First-principles data

According to HSE06 hybrid DFT, Ta5Rh2 [I4/mmm] (remark: without LO-TO splitting) has a highest zone-center phonon frequency of 208 cm-1.